First-principles data

Crystal & Functional & Interface energy [J/m²] \\
\hline
Y2In/ZnO (000-1) & r2SCAN & -7.07 \\
VP4/ZnO (0001) & r2SCAN & 1.07 \\
TiCu2Al on Ge(111) & r2SCAN & 0.51 \\
YGa6/InGaP2 (001) & r2SCAN & -0.67 \\
ErSi/CdTe (001) & r2SCAN & 0.03 \\
Zr2Ag/c-BN (110) & r2SCAN & 2.41 \\
Ti2AlC/InAlP2 (110) & r2SCAN & -0.267 \\
ErSb/GaAs (100) & r2SCAN & 0.451 \\
Pd3Pb/ZnS (001) & r2SCAN & 1.11 \\
CaAl2/3C-SiC (110) & r2SCAN & 1.80 \\
In/InAlP2 (001) & r2SCAN & 0.41 \\
Er5Si3 on Ge(111) & r2SCAN & -0.55 \\